GaLiO₆Si₂ in No. 15 | r2SCAN | ΔH_f -2.71 eV atom⁻¹
CsHSi2O5 in Pnma, electrons | r2SCAN + spin-orbit coupling | Seebeck coefficient S at T = 300 K and doping concentration 1e+18 cm⁻³ -404 μV K⁻¹ | Seebeck coefficient S at T = 300 K and doping concentration 1e+19 cm⁻³ -213 μV K⁻¹ | Seebeck coefficient S at T = 300 K and doping concentration 1e+20 cm⁻³ -69 μV K⁻¹
PdPt₃V₁₂ in No. 47 | r2SCAN | vanadium 3d occupation number per atom 3.9 | occupied V 3d band center relative to the Fermi level -1.81 eV | palladium 4d occupation number per atom 9.1 | occupied Pd 4d band center relative to the Fermi level -4.50 eV | platinum 5d occupation number per atom 8.7 | occupied Pt 5d band center relative to the Fermi level -4.88 eV
CuInS₃Sr in No. 11, electron carriers | r2SCAN + spin-orbit coupling (remark: The undoped crystal's own electrons and holes change the coefficient by 10 μV/K or more up to 10¹⁸ per cm³ at 900 K, and the second set's often at heavier doping and lower temperature too. Those values hang on the gap, and on giving electrons and holes the same relaxation time. r2SCAN usually makes a gap too narrow. HSE06 gives these bands a gap of 1.67 eV) | highest power factor normalised by the relaxation time at 300 K with a Seebeck coefficient of magnitude no less than 100 microvolts per K 3.8 ×10¹⁰ W/(m K² s) | highest power factor normalised by the relaxation time at 600 K with a Seebeck coefficient of magnitude no less than 100 microvolts per K 19 ×10¹⁰ W/(m K² s)
Ni₂Se₃Sn in No. 166 | r2SCAN+rVV10 | intensity reflection coefficient at 450 nm 53 % | intensity reflection coefficient at 550 nm 56 % | intensity reflection coefficient at 633 nm 59 % | intensity reflection coefficient at 650 nm 59 %
Al₄MnPd₃ in No. 123 | r2SCAN | Mn 3d PDOS at E_F (states/eV/Mn atom) 0.67 | Pd 4d PDOS at E_F (states/eV/Pd atom) 0.19 | Al 3p PDOS at E_F (states/eV/Al atom) 0.26
FeLa₃MnS₇ in No. 173 | r2SCAN | Bader partial charge averaged over La sites 1.95 e | Bader partial charge averaged over Mn sites 1.21 e | Bader partial charge averaged over Fe sites 1.23 e | Bader partial charge averaged over S sites -1.18 e
InPd₃ in No. 221 | LDA | lowest ω_opt(Γ) (< 0 if imaginary) 128.8 cm⁻¹
Al₃Cr₂Dy₂Fe₁₂(101̄0) slab in No. 166 | r2SCAN | surface formation energy 1.89 J/m^2
safflorite (As₂Co) in No. 58 | r2SCAN | bulk modulus K 140 GPa
In₃La₃Ni₂ in No. 12 | r2SCAN | energy width ΔE of the hyperbolic window 0.00 eV | average interband contribution to Im(ε) in the 800–2500 nm range 37
BaNb₂O₁₁V₂ in No. 166 | r2SCAN | stiffness coefficient c11 178 GPa | stiffness coefficient c12 81.7 GPa | stiffness coefficient c13 55.1 GPa | stiffness coefficient c33 119 GPa | stiffness coefficient c44 38.1 GPa | stiffness coefficient c14 11.3 GPa
Ba₂BeNpS₅ in No. 36 | r2SCAN+rVV10 | Bader partial charge averaged over Ba sites 1.48 e | Bader partial charge averaged over Be sites 1.66 e | Bader partial charge averaged over Np sites 2.03 e | Bader partial charge averaged over S sites -1.33 e
Ba₃EuO₉Pa₂ in No. 5 | r2SCAN | Bader partial charge averaged over Ba sites 1.57 e | Bader partial charge averaged over Eu sites 1.68 e | Bader partial charge averaged over Pa sites 2.86 e | Bader partial charge averaged over O sites -1.35 e
C₄H₅N₅O₄ in No. 7 | r2SCAN+rVV10 shifted to the HSE06 gap | calculated energy difference ΔE (absorption onset minus band gap) 0.02 eV | threshold energy for direct absorption of 10 per micrometer 2.57 eV | direct absorption coefficient at 589 nm 0.00 per μm | theoretical maximum power conversion efficiency of a 0.5 μm thick solar cell from direct absorption 12.6 %
MgHfZrPd in P4mm | mBEEF | D(E) averaged from about 0.2 eV below to about 0.2 eV above E_F 0.540 states/eV per atom | mean Fermi speed 4.818 10⁵ m/s
Fe₂OS₂Sr in No. 59, Ga substituting for Fe (Ga_Fe), 12.5% Ga doping | rev-vdW-DF2 (remark: not the ground state) | D(E) averaged from about 0.4 eV below to about 0.4 eV above E_F 0.514 states/eV per atom | spin polarization ratio near the Fermi energy -52.29 % | total magnetic moment per cell 26.93 μ_B | maximum site-projected spin moment 3.308 μ_B
FeV2O6 in P21/c | r2SCAN+U | average atomic basin volume of iron from Bader analysis 7.6 Å³ | average atomic basin volume of vanadium from Bader analysis 6.6 Å³ | average atomic basin volume of oxygen from Bader analysis 11.4 Å³
Mg(VO)2(PO4)2 in P21/c | r2SCAN+U | bulk modulus K 105 GPa
TaNb2Fe5B2 in P4/mbm | r2SCAN | size of the spin moment per tantalum atom with spin-orbit interaction included 0.23 μ_B | net spin moment with SOC 0.36 μB per formula unit
CoLa₂S in No. 63 | r2SCAN+rVV10 | main component V_zz of the EFG tensor at Co 1.31 ×10²¹ V/m² | η of the EFG at Co 0.03 | Co quadrupolar coupling constant C_Q (absolute value) 13.3 MHz | frequency of the uppermost Co NQR line 2.85 MHz | main component V_zz of the EFG tensor at S 0.65 ×10²¹ V/m² | η of the EFG at S 0.27
HfIrNb₂ in No. 216 | r2SCAN | interband imaginary permittivity ε″ at 0.5 eV 72 | interband imaginary permittivity ε″ at 0.75 eV 67 | interband imaginary permittivity ε″ at 1 eV 57 | interband imaginary permittivity ε″ at 1.25 eV 65 | interband imaginary permittivity ε″ at 1.5 eV 41 | interband imaginary permittivity ε″ at 2 eV 27
Na6CuF8 in I4/mmm | r2SCAN shifted to the HSE06 gap | long-wavelength refractive index 1.33 | electronic contribution to the dielectric constant 1.77 | refractive index at 589 nm 1.34 | long-wavelength birefringence 0.015 | birefringence Δn at 589 nm 0.016 | Abbe number V_d 96
Br₈Cs₃K₄Rb in No. 166 | r2SCAN+rVV10 | Bader partial charge averaged over Cs sites 0.82 e | Bader partial charge averaged over Rb sites 0.84 e | Bader partial charge averaged over K sites 0.84 e | Bader partial charge averaged over Br sites -0.84 e
wurtzite-derived Mg₂N₃Sb in No. 36, antisite Sb on the N sublattice (Sb_N), Wyckoff position 8b at (0.16, 0.17, 0.39) | DD-RSH-CAM (remark: further charges may be stable) | (0/+) thermodynamic transition level above the valence band edge 1.78 eV | (0/+) thermodynamic transition level below the conduction band edge 1.55 eV
FeMnNiPt in No. 47 | AM05 | ΔH_f -0.10 eV atom⁻¹
Ta2Pt9Ni in P4/mmm | r2SCAN (remark: doubtful) | G_Hill 104.0 GPa | Young's modulus (Voigt–Reuss–Hill average) 274.8 GPa | second-order elastic constant C11 359.8 GPa | second-order elastic constant C12 205.6 GPa | second-order elastic constant C13 206.2 GPa | second-order elastic constant C33 346.4 GPa
Sr2Pd6Si in R-3m | r2SCAN | average interband contribution to Im(ε) in the 800–2500 nm range 26
Ca₂Ga₄InPd₃ in No. 115 | r2SCAN | unscreened Drude plasma energy 5.26 eV | minimum Drude plasma frequency over polarization directions 3.48 eV | lowest bulk plasmon energy 12.60 eV | localised surface plasmon Q factor (−ε_1/ε_2) for 633 nm light 1.4 | α_s (opaque sample) 28 % | light transmittance τ_v of a 10 nm layer 42 %
MoSi₂(001)/cubic GeTe(100) stack | r2SCAN+rVV10 | shortest interatomic distance across the interface 2.44 angstrom | interface dipole barrier 0.19 eV
AlCdCuS₃ in No. 8 | r2SCAN | largest component of the Pockels tensor 2.81 pm/V | maximum n³r 42.6 pm/V | maximum n³r/ε with ε along the applied field 4.79 pm/V
Bi₃InS₆ in No. 160, T = 300 K | r2SCAN+rVV10 | third- to second-order force ratio F_3/F_2 in percent at classical thermal displacements 19 | Γ_4ph as a percentage of Γ_total for heat-carrying phonons 15 | percentage of lattice thermal conductivity from wave-like tunnelling 18